Computed values

PbU3O8 (P-1) was studied in r2SCAN+U, where its net spin moment equals 0.33 μB/atom.
Y5AsSe4 (Immm, #71) was studied in DFT-r2SCAN, where its elastic stiffness constant C11 equals 137 GPa, its elastic stiffness constant C12 equals 25.1 GPa, its elastic stiffness constant C13 equals 87.9 GPa, its elastic stiffness constant C22 equals 205 GPa, its elastic stiffness constant C23 equals 24.2 GPa and its elastic stiffness constant C33 equals 136 GPa.
Within DFT-HSE06, CoCuAl2 (Fm-3m, #225) is found to have a lowest ω_opt(Γ) (< 0 if imaginary) of 154.7 1/cm.
Within r2SCAN+U+rVV10, PbMn2I6 (C2/m, #12) is found to have an effective hole mass for density of states calculations of 2.4 m₀, an effective density of states for holes at T = 300 K of 9.1e+19 cm⁻³ and a splitting between the top valence band and the next same-spin band of 0.00 eV.
Within DFT-r2SCAN, PdIrO4 (I41md) is found to have a n(Pd 4d) per atom summed over filled states of 8.0, a centre of gravity of the occupied Pd 4d states with respect to the Fermi energy of -4.31 eV, a n(Ir 5d) per atom summed over filled states of 6.5, a centre of gravity of the occupied Ir 5d states with respect to the Fermi energy of -4.14 eV, a n(O 2p) per atom summed over filled states of 4.8 and a centre of gravity of the occupied O 2p states with respect to the Fermi energy of -4.85 eV.
Within DFT-r2SCAN, MnRu2Ir5 (I4/mmm) is found to have a plasma energy of 5.66 eV, a square root of the mean-square Fermi velocity of 4.72 ×10⁵ m/s, an electrical resistivity times electron MFP of 7.80 ×10⁻¹⁶ Ω m², a min. plasma freq. of 4.18 eV, a max. plasma freq. of 6.27 eV and a ρλ product along the best axis of 6.42 ×10⁻¹⁶ Ω m².
Vac_{Zn} in ordered ZnTe0.8S0.2 (Imm2, #44) (on the 2a site, fractional coordinates 0, 0, 0) was studied in DFT-HSE06 (remark: further charges may be stable), where its charge-state transition level (-1/-2) referenced to the VBM equals 0.55 eV and its charge-state transition level (-1/-2) under the CBM equals 1.42 eV.
VBr3 (P-1, #2) (calculated at 600 K) was studied in r2SCAN+U+rVV10, where its median group speed of heat-carrying modes in the direction of poorest heat conduction equals 1.1 km s⁻¹ and its median relaxation time of heat-carrying phonons along the lowest-κ direction equals 6.4 ps.
Sr4Pt (P2/m, #10) was studied in AM05+U, where its density of electronic states g(E) within roughly 0.2 eV on either side of the Fermi level equals 0.673 states/eV per atom.
Within DFT-r2SCAN, Sr3WN3 (Cmcm, #63) is found to have a nearest-neighbour bond length d(W–N) of 1.88 Å and a nearest-neighbour bond length d(Sr–N) of 2.62 Å.
Within DFT-r2SCAN, a neutral Sb-on-Al antisite (site 2 of 3) in GaAl5Sb6 (R3) (48-atom cell, from the pure elements) is found to have a defect formation energy of 1.97 eV.
Within DFT-PBEsol, TiTaMo2Ge2 (P4mm, #99) is found to have a mean atomic volume of 15.8 A^3/atom.
Bi3S4Cl (C2/m) was studied in r2SCAN, of the electrons alone, at long wavelengths, where its refractive index anisotropy (Δn) equals 0.793 and its refractive index (RI) equals 2.721.
Within r2SCAN+rVV10 shifted to the HSE06 gap, trigonal ZrMo2O8 (P-31c, #163) is found to have a photon energy hν at the 1 per micron onset of direct absorption of 4.60 eV, a calculated onset energy in excess of the band gap Eg of 0.11 eV, a photon energy hν at the 10 per micron onset of direct absorption of 4.98 eV, a coefficient of direct absorption for 589 nm light of 0.00 per μm and an ideal PCE at 0.5 μm absorber thickness (direct transitions only) of 0.0 %.
Within vdW-DF, HfOsIrAl (F-43m, #216) is found to have a mean atomic volume of 16.2 A^3/atom.
NpAm4O10 (I4/mmm, #139) was studied in DFT-r2SCAN, where its unscreened free-electron (Drude) plasma energy equals 1.59 eV, its smallest principal Drude plasma energy ħω_p equals 0.88 eV, its opaque-surface solar absorptance α_sol equals 72 %, its visible light transmittance of a 10 nm film equals 87 % and its mean ε2 over 800–2500 nm (interband only, no Drude term) equals 8.0.
Sn3TeSe8 (R-3m) (at 300 K) was studied in r2SCAN+rVV10, where its lattice heat conductivity equals 4.3 W/m·K, its isotopically pure κph equals 4.3 W/m·K, its phonon thermal conductivity κph in grains of size 100 nm equals 2.8 W/m·K, its phonon thermal diffusivity equals 2.9 mm²/s, its heat capacity at constant volume (Cv) equals 1.48 MJ/(m³ K) and its anharmonic phonon line width in % of frequency (heat-capacity-weighted average) equals 1.9.
MgAuO2 (Cmmm) was studied in HSE06 with spin–orbit coupling, where its intrinsic Seebeck coefficient along the c axis at 300 K equals 310 uV/K, its intrinsic Seebeck coefficient along the c axis at 600 K equals 180 uV/K and its intrinsic Seebeck coefficient along the c axis at 900 K equals 146 uV/K.
a film of hexagonal Nb2GaC (0001) on hexagonal ZnO (10-10) was studied in r2SCAN+rVV10, where its shortest nearest-neighbor distance across the interface equals 2.04 Å and its interface dipole potential equals 0.25 eV.
CsMgPS4 (P21/m, #11) was studied in r2SCAN+rVV10, where its E above hull equals 18 meV/atom, its crystal binding energy relative to isolated atoms equals 3.71 eV per atom and its ρ_calc equals 3.00 g/cc.
Within DFT-r2SCAN, ScNi5P2 (Immm, #71) is found to have a net spin moment of 0.12 μB/atom.
Be_{B} in kotoite-type Mg3(BO3)2 was studied in r2SCAN with HSE06 band edges, where its free-to-bound emission linewidth at 300 K (electron capture in charge state 0) equals 0.86 eV.
Mn_{Ti} in BaTi4O9 (Pmmn, #59) (site multiplicity 4, Wyckoff letter e, coordinates 0.25 0.63 0.25) was studied in DFT-HSE06 (remark: further charges may be stable), where its zero-phonon line (ZPL) for hole capture at q = -1 equals 2.37 eV, its Franck-Condon shift dFC for capture of a hole by a center of charge -1 equals 1.27 eV, its mean energy of the phonons coupled to hole capture by a centre of charge -1 equals 78 meV, its lower bound to the Huang-Rhys S factor for hole capture at a centre in charge state -1 equals 16.2, its classical activation barrier to radiationless hole capture at a centre of charge -1 equals 0.24 eV and its PL band maximum ħω_max for radiative capture of a VBM hole in charge state -1 equals 1.10 eV.
Within r2SCAN with HSE06 band edges, N_{O} in Ba2HfO4 (I4/mmm, #139) (4c site (0, 0.5, 0)) is found to have a free-to-bound emission linewidth at 300 K (electron capture in charge state 0) of 0.64 eV.
Within DFT-r2SCAN, Ca6N3HBr2 (P-3m1, #164) is found to have a mean atomic volume of 18.9 A^3/atom.
Eu3Os4Ge13 (Pm-3n, #223) was studied in DFT-r2SCAN, where its Eu-projected spin moment magnitude from a calculation with spin-orbit coupling equals 6.62 μ_B.
ZrGaGe (Cmcm, #63) was studied in DFT-r2SCAN, where its real permittivity ε′ at 633 nm equals 11 and its imaginary dielectric function ε2(633 nm) equals 20.
Within r2SCAN-L, B2 PdAl (Pm-3m, #221) is found to have a unit-cell edge length a of 3.062 Å. In experiments on it, a = 3.036 Å (CsCl type, high-temperature form).
SrCaZnSbAs (Cmc21, #36) was studied in r2SCAN+rVV10, where its rms displacement of Zn along the a axis at 298 K equals 0.102 Å, its r.m.s. amplitude of vibration of zinc parallel to the b axis at 298 K equals 0.108 Å, its square root of the c-axis mean-square displacement (MSD) of Zn at 298 K equals 0.120 Å, its rms displacement of Sb along the a axis at 298 K equals 0.086 Å, its r.m.s. amplitude of vibration of antimony parallel to the b axis at 298 K equals 0.097 Å and its square root of the c-axis mean-square displacement (MSD) of Sb at 298 K equals 0.095 Å.
Within DFT-r2SCAN, La3Ni2Sn7 (Cmmm) is found to have a maximum ρλ over the transport axes of 48.4 ×10⁻¹⁶ Ω m².
L10 MnIr (P4/mmm) was studied in DFT-r2SCAN, where its thermal expansion coefficient along the a axis at 300 K equals 9.4 10⁻⁶/K, its axial thermal expansivity (1/b)(db/dT) at 300 K equals 9.4 10⁻⁶/K and its coefficient of thermal expansion (CTE) in the c direction at 300 K equals 8.4 10⁻⁶/K.
SrHf0.5Ge0.5O3/BaTiO3 on SrTiO3(001) was studied in a dielectric-dependent hybrid with spin–orbit coupling (remark: this method failed a lab check: barrier for electrons), where its band offset CBM(second layer) − CBM(first layer) equals -3.280 eV.